First-principles data

According to HSE06+SOC, conduction electrons in Rb$_3$IO$_5$ (space group Cmcm, No. 63) has an absolute Seebeck coefficient S(T = 300 K) at doping level N = 1e+18 cm⁻³ of -417 μV K⁻¹, an absolute Seebeck coefficient S(T = 300 K) at doping level N = 1e+19 cm⁻³ of -225 μV K⁻¹ and an absolute Seebeck coefficient S(T = 300 K) at doping level N = 1e+20 cm⁻³ of -76 μV K⁻¹. At the r2SCAN+SOC level, holes in C6H6CdN4O4 (space group P-1) (remark: The holes are so heavy that they may hop rather than move in bands, which the calculation assumes) shows an absolute Seebeck coefficient S(T = 300 K) at doping level N = 1e+18 cm⁻³ of 688 μV K⁻¹, an absolute Seebeck coefficient S(T = 300 K) at doping level N = 1e+19 cm⁻³ of 490 μV K⁻¹, an absolute Seebeck coefficient S(T = 300 K) at doping level N = 1e+20 cm⁻³ of 291 μV K⁻¹ and an absolute Seebeck coefficient S(T = 300 K) at doping level N = 1e+21 cm⁻³ of 87 μV K⁻¹. According to r2SCAN+SOC, electrons in MgGa2SnN4 (space group I-42m) has an absolute Seebeck coefficient S(T = 300 K) at doping level N = 1e+18 cm⁻³ of -263 μV K⁻¹, an absolute Seebeck coefficient S(T = 300 K) at doping level N = 1e+19 cm⁻³ of -100 μV K⁻¹ and an absolute Seebeck coefficient S(T = 300 K) at doping level N = 1e+20 cm⁻³ of -27 μV K⁻¹. At the r2SCAN+SOC level, electrons in hexagonal Pd2Ge (space group P-62m) (remark: The undoped crystal's own electrons and holes change the coefficient by 10 μV/K or more up to 10²¹ per cm³ at 300 K, up to 10²¹ at 600 K and up to 10²¹ at 900 K, and the second set's often at heavier doping and lower temperature too. Those values, of which some even have their sign reversed, hang on the overlap, and on giving electrons and holes the same relaxation time. HSE06 gives these bands no gap) shows an absolute Seebeck coefficient S(T = 300 K) at doping level N = 1e+18 cm⁻³ of 3 μV K⁻¹, an absolute Seebeck coefficient S(T = 300 K) at doping level N = 1e+19 cm⁻³ of 3 μV K⁻¹, an absolute Seebeck coefficient S(T = 300 K) at doping level N = 1e+20 cm⁻³ of 3 μV K⁻¹ and an absolute Seebeck coefficient S(T = 300 K) at doping level N = 1e+21 cm⁻³ of 3 μV K⁻¹. At the hybrid DFT (HSE06) level, electrons in NaEr(PO4)F (space group C2/m) shows an absolute Seebeck coefficient S(T = 300 K) at doping level N = 1e+18 cm⁻³ of -404 μV K⁻¹, an absolute Seebeck coefficient S(T = 300 K) at doping level N = 1e+19 cm⁻³ of -212 μV K⁻¹ and an absolute Seebeck coefficient S(T = 300 K) at doping level N = 1e+20 cm⁻³ of -67 μV K⁻¹. According to HSE06+SOC, holes in BiInSe2 (space group C2/m) has an absolute Seebeck coefficient S(T = 300 K) at doping level N = 1e+18 cm⁻³ of 21 μV K⁻¹, an absolute Seebeck coefficient S(T = 300 K) at doping level N = 1e+19 cm⁻³ of 22 μV K⁻¹, an absolute Seebeck coefficient S(T = 300 K) at doping level N = 1e+20 cm⁻³ of 25 μV K⁻¹ and an absolute Seebeck coefficient S(T = 300 K) at doping level N = 1e+21 cm⁻³ of 7 μV K⁻¹. At the HSE06+SOC level, conduction electrons in Zr(PO$_4$)F (space group C2/c, No. 15) shows an absolute Seebeck coefficient S(T = 300 K) at doping level N = 1e+18 cm⁻³ of -653 μV K⁻¹, an absolute Seebeck coefficient S(T = 300 K) at doping level N = 1e+19 cm⁻³ of -455 μV K⁻¹, an absolute Seebeck coefficient S(T = 300 K) at doping level N = 1e+20 cm⁻³ of -262 μV K⁻¹ and an absolute Seebeck coefficient S(T = 300 K) at doping level N = 1e+21 cm⁻³ of -96 μV K⁻¹. At the HSE06+SOC level, electrons in Sn2SiS4 (space group P21/c) shows an absolute Seebeck coefficient S(T = 300 K) at doping level N = 1e+18 cm⁻³ of -574 μV K⁻¹, an absolute Seebeck coefficient S(T = 300 K) at doping level N = 1e+19 cm⁻³ of -376 μV K⁻¹, an absolute Seebeck coefficient S(T = 300 K) at doping level N = 1e+20 cm⁻³ of -187 μV K⁻¹ and an absolute Seebeck coefficient S(T = 300 K) at doping level N = 1e+21 cm⁻³ of -55 μV K⁻¹. According to r2SCAN+SOC, electrons in CuCdAlS3 (space group Cm) has an absolute Seebeck coefficient S(T = 300 K) at doping level N = 1e+18 cm⁻³ of -296 μV K⁻¹, an absolute Seebeck coefficient S(T = 300 K) at doping level N = 1e+19 cm⁻³ of -123 μV K⁻¹ and an absolute Seebeck coefficient S(T = 300 K) at doping level N = 1e+20 cm⁻³ of -34 μV K⁻¹. At the HSE06+SOC level, holes in ZnGa$_2$S$_4$ (space group P-42m, No. 111) shows an absolute Seebeck coefficient S(T = 300 K) at doping level N = 1e+18 cm⁻³ of 618 μV K⁻¹, an absolute Seebeck coefficient S(T = 300 K) at doping level N = 1e+19 cm⁻³ of 421 μV K⁻¹, an absolute Seebeck coefficient S(T = 300 K) at doping level N = 1e+20 cm⁻³ of 232 μV K⁻¹ and an absolute Seebeck coefficient S(T = 300 K) at doping level N = 1e+21 cm⁻³ of 94 μV K⁻¹. According to r2SCAN+SOC, holes in SrAg$_2$GeS$_4$ (space group I222, No. 23) (remark: The undoped crystal's own electrons and holes change the coefficient by 10 μV/K or more up to 10¹⁸ per cm³ at 900 K, and the second set's often at heavier doping and lower temperature too. Those values hang on the gap, and on giving electrons and holes the same relaxation time. r2SCAN usually makes a gap too narrow. HSE06 gives these bands a gap of 1.41 eV) has an absolute Seebeck coefficient S(T = 300 K) at doping level N = 1e+18 cm⁻³ of 400 μV K⁻¹, an absolute Seebeck coefficient S(T = 300 K) at doping level N = 1e+19 cm⁻³ of 209 μV K⁻¹ and an absolute Seebeck coefficient S(T = 300 K) at doping level N = 1e+20 cm⁻³ of 68 μV K⁻¹. At the HSE06+SOC level, conduction electrons in Rb$_6$Si$_2$O$_7$ (space group P2$_1$/c, No. 14) shows an absolute Seebeck coefficient S(T = 300 K) at doping level N = 1e+18 cm⁻³ of -384 μV K⁻¹, an absolute Seebeck coefficient S(T = 300 K) at doping level N = 1e+19 cm⁻³ of -196 μV K⁻¹ and an absolute Seebeck coefficient S(T = 300 K) at doping level N = 1e+20 cm⁻³ of -59 μV K⁻¹. According to HSE06+SOC, holes in BaAgScS3 (space group P21/m) has an absolute Seebeck coefficient S(T = 300 K) at doping level N = 1e+18 cm⁻³ of 501 μV K⁻¹, an absolute Seebeck coefficient S(T = 300 K) at doping level N = 1e+19 cm⁻³ of 306 μV K⁻¹, an absolute Seebeck coefficient S(T = 300 K) at doping level N = 1e+20 cm⁻³ of 135 μV K⁻¹ and an absolute Seebeck coefficient S(T = 300 K) at doping level N = 1e+21 cm⁻³ of 26 μV K⁻¹. At the r2SCAN+SOC level, holes in Mg$_2$SiO$_4$ (space group Cmc2$_1$, No. 36) shows an absolute Seebeck coefficient S(T = 300 K) at doping level N = 1e+18 cm⁻³ of 721 μV K⁻¹, an absolute Seebeck coefficient S(T = 300 K) at doping level N = 1e+19 cm⁻³ of 523 μV K⁻¹, an absolute Seebeck coefficient S(T = 300 K) at doping level N = 1e+20 cm⁻³ of 327 μV K⁻¹ and an absolute Seebeck coefficient S(T = 300 K) at doping level N = 1e+21 cm⁻³ of 145 μV K⁻¹. According to r2SCAN+SOC, electrons in Tb2O2Te (space group I4/mmm) has an absolute Seebeck coefficient S(T = 300 K) at doping level N = 1e+18 cm⁻³ of -646 μV K⁻¹, an absolute Seebeck coefficient S(T = 300 K) at doping level N = 1e+19 cm⁻³ of -448 μV K⁻¹, an absolute Seebeck coefficient S(T = 300 K) at doping level N = 1e+20 cm⁻³ of -249 μV K⁻¹ and an absolute Seebeck coefficient S(T = 300 K) at doping level N = 1e+21 cm⁻³ of -62 μV K⁻¹. According to r2SCAN+SOC, holes in SrMg2Sb2 (space group P-3m1) (remark: The undoped crystal's own electrons and holes change the coefficient by 10 μV/K or more up to 10¹⁸ per cm³ at 900 K, and the second set's often at heavier doping and lower temperature too. Those values hang on the gap, and on giving electrons and holes the same relaxation time. r2SCAN usually makes a gap too narrow. HSE06 gives these bands a gap of 1.27 eV) has an absolute Seebeck coefficient S(T = 300 K) at doping level N = 1e+18 cm⁻³ of 440 μV K⁻¹, an absolute Seebeck coefficient S(T = 300 K) at doping level N = 1e+19 cm⁻³ of 246 μV K⁻¹, an absolute Seebeck coefficient S(T = 300 K) at doping level N = 1e+20 cm⁻³ of 90 μV K⁻¹ and an absolute Seebeck coefficient S(T = 300 K) at doping level N = 1e+21 cm⁻³ of 26 μV K⁻¹.